DFT results

MgHg3Te4 [Amm2] | DFT (PBEsol) | unit cell volume 547.6 Å³ | number of atoms in the cell 16
Hf2CoSb [P21/m] | PET-OMat-S (machine-learned potential) | unit cell volume (Z = 2) 156.0 Å³ | volume per atom 19.50 Å³
Y4ON [F222] | DFT (r2SCAN) | unit cell volume (24 atoms) 492.2 Å³
Cr5B3 [I4/mcm] | DFT (LDA) | unit cell volume (Z = 4) 278.7 Å³